Simulation summary

Crystal; Space group; Method; Calculated absorption onset energy minus bandgap [eV]; Direct absorption onset at α = 10 μm⁻¹ [eV]; 589 nm absorption coefficient due to k-conserving transitions [per μm]; Ideal PCE at 0.5 μm absorber thickness (direct transitions only) [%]
Li2MnV(PO4)2F2; P-1; r2SCAN+U shifted to the HSE06 gap; 0.06; 2.55; 0.00; 7.9
Mg6CoVO8; P4/mmm; r2SCAN+U shifted to the HSE06 gap; 0.19; 2.51; 0.00; 4.7
LaAsTe; Pnma; r2SCAN+rVV10 shifted to the HSE06 gap; 0.07; 1.62; 25; 11.2
Tl₂GeIBr₃; I4mm, No. 107; r2SCAN+rVV10 shifted to the HSE06 gap; 0.01; 2.38; 9.1; 32.3
Mn₆O₅F₇; P1, No. 1; r2SCAN+U shifted to the HSE06 gap; 0.20; 2.02; 20; 20.1
AgPbSbS₃; P2₁/c, No. 14; r2SCAN shifted to the HSE06 gap; 0.27; 2.45; 0.61; 18.3
calcium gold phosphide CaAuP; Pnma, No. 62; r2SCAN shifted to the HSE06 gap; 0.02; 1.96; 19; 32.1
Ba₄Ag₄Si₂Te₉; Pbam, No. 55; r2SCAN+rVV10 shifted to the HSE06 gap; 0.66; 2.18; 8.1; 15.2